DFT-r2SCAN predicts that C [No. 227] (+1.5% shear, axes [110] and [001]) (remark: without LO-TO splitting) has a top zone-centre optical mode of 1343 cm-1. Measurements on unstrained C (diamond, Fd-3m) find a highest zone-centre phonon of 1332 cm⁻¹ (single crystal, Raman). DFT-PBEsol gives Cu4AuZr [No. 216] (under biaxial strain of -0.8% in the (111) plane) (remark: without LO-TO splitting) a top zone-centre optical mode of 345 cm-1. r2SCAN+U predicts that Mo3Ca2O8 [No. 2] (remark: without LO-TO splitting) has a top zone-centre optical mode of 663 cm-1. rev-vdW-DF2 predicts that CrO [No. 131] (remark: not the ground state; without LO-TO splitting) has a top zone-centre optical mode of 627 cm-1. DFT-r2SCAN gives NiAs-type SnIr (pressurized to 6 GPa) (remark: without LO-TO splitting) a top zone-centre optical mode of 187 cm-1. DFT-r2SCAN predicts that YTeF [No. 187] (remark: without LO-TO splitting) has a top zone-centre optical mode of 265 cm-1. PET-OMat-S+D3(BJ) (machine-learned potential) predicts that CS14 [R-3m] (at 3 GPa) (remark: without LO-TO splitting) has a top zone-centre optical mode of 1517 cm-1. DFT-PBEsol predicts that ZrLaSi3 [No. 194] (remark: without LO-TO splitting) has a top zone-centre optical mode of 476 cm-1. rVV10 predicts that ZnAsSe2S [No. 2] (remark: without LO-TO splitting) has a top zone-centre optical mode of 367 cm-1. r2SCAN+rVV10 gives BaSrSiSe4 [P21/m] (remark: has imaginary modes; without LO-TO splitting) a top zone-centre optical mode of 442 cm-1. PET-OMAD-S (machine-learned potential) predicts that BaPdGa6 [P4/mmm] (remark: without LO-TO splitting) has a top zone-centre optical mode of 215 cm-1. DFT-r2SCAN gives chalcopyrite SnZnN2 (pressurized to 7.5 GPa) (remark: without LO-TO splitting) a top zone-centre optical mode of 696 cm-1.